Simulation summary

Formula & Space group & Functional & Remark & Result \\
\hline
Ba4PCl5 & Immm & vdW-DF-C09 & - & cell volume (Z = 2) 686.6 Å³; volume per atom 34.33 Å³ \\
YbPd2Sn & Fm-3m & DFT-r2SCAN & - & cell volume V (16 atoms) 302.9 Å³ \\
PdErAs2 & P4/nmm, No. 129 & DFT-HSE06 & not the ground state & volume of the conventional unit cell 159.0 Å³; number of formula units Z 2 \\
Ti3AlN & Pm-3m & DFT-PBEsol & - & unit cell volume (Z = 1) 68.23 Å³; volume per atom 13.65 Å³ \\
Ag5S3 & P1, No. 1 & r²SCAN+rVV10 & - & unit cell volume (Z = 2) 311.0 Å³ \\
palladium metaarsenate & P-31m, No. 162 & DFT-r2SCAN & - & unit-cell volume (9 atoms) 94.94 Å³ \\
Bi3AsSe3Te3 & R3m, No. 160 & rVV10 & - & cell volume V (hexagonal axes) 937.3 Å³; number of atoms in the cell 30 \\
Sn2LaKO6 & P4/mmm, No. 123 & DFT-r2SCAN & - & volume of the unit cell 133.9 Å³; number of formula units Z 1 \\
Ga2PAs & P3m1, No. 156 & DFT-PBEsol & - & cell volume V 85.35 Å³; number of formula units Z 1; volume per atom 21.34 Å³ \\
Mg3La & Fm-3m, No. 225 & DFT-PBE & - & unit-cell volume (16 atoms) 422.9 Å³; volume per atom 26.43 Å³ \\
Ga5PAs4 & Imm2 & PET-OMat-S (machine-learned potential) & - & unit cell volume 463.8 Å³; number of formula units Z 2 \\
lead fluoride & P4/nmm, No. 129 & DFT-PBE & - & unit cell volume 98.34 Å³; number of formula units Z 2 \\